Calculated properties

compound & symmetry & method & energy offset between the first and second valence bands [eV] \\
\hline
β-quartz-type AlPO$_{4}$ & - & r2SCAN & 0.00 \\
C$_{18}$H$_{17}$NO$_{3}$S & P-1, no. 2 & r2SCAN+rVV10 & 0.00 \\
Pb2Pd(SeO3)2Cl2 & P21/c & r2SCAN & 0.10 \\
Ca$_{4}$TcN$_{5}$ & I4, no. 79 & r2SCAN & 0.00 \\
Ag$_{2}$HgSiS$_{4}$ & I-42m, no. 121 & r2SCAN & 0.48 \\
BaGaF$_{5}$ & P2$_{1}$2$_{1}$2$_{1}$, no. 19 & r2SCAN & 0.00 \\
K$_{2}$Cd(SeO$_{4}$)$_{2}$·2H$_{2}$O & P-1, no. 2 & r2SCAN & 0.01 \\
K$_{3}$LiPd$_{2}$O$_{6}$ & C2/m, no. 12 & r2SCAN & 0.19 \\
K$_{2}$BaHgSb$_{2}$ & Pmc2$_{1}$, no. 26 & r2SCAN+rVV10 & 0.02 \\
C$_{8}$H$_{7}$BrN$_{2}$ & P2$_{1}$/c, no. 14 & r2SCAN+rVV10 & 0.00 \\
K$_{2}$NbO$_{2}$F$_{3}$ & Pnma, no. 62 & r2SCAN & 0.00 \\
Ba$_{2}$SrCrN$_{4}$ & Pmmn, no. 59 & r2SCAN & 0.11 \\
Mg$_{2}$Al$_{2}$Se$_{3}$S$_{2}$ & P-3m1, no. 164 & r2SCAN+rVV10 & 0.00 \\
CsYI$_{4}$ & C2/c, no. 15 & r2SCAN+rVV10 & 0.00 \\
CaTi(SO4)3 & R3c & r2SCAN & 0.00 \\
CsKAsP$_{2}$ & Fmmm, no. 69 & r2SCAN+rVV10 & 0.77 \\
C$_{10}$H$_{8}$F$_{6}$N$_{8}$O & Cc, no. 9 & r2SCAN+rVV10 & 0.00 \\
LiSbTeO$_{6}$ & P-31c, no. 163 & r2SCAN & 0.00 \\
C$_{13}$H$_{18}$N$_{4}$O$_{3}$S & P-1, no. 2 & r2SCAN+rVV10 & 0.00 \\
SrAgScTe$_{3}$ & Pnma, no. 62 & r2SCAN+rVV10 & 0.11 \\
C$_{16}$H$_{11}$Cl$_{2}$NO$_{4}$ & P-1, no. 2 & r2SCAN+rVV10 & 0.18 \\
Nd$_{3}$N$_{2}$SeBr & Pnma, no. 62 & r2SCAN+rVV10 & 0.00 \\
C$_{8}$H$_{8}$N$_{8}$O$_{7}$ & P-1, no. 2 & r2SCAN+rVV10 & 0.01 \\
Rb$_{3}$Tb$_{3}$TeS$_{8}$ & R-3m, no. 166 & r2SCAN+rVV10 & 0.51 \\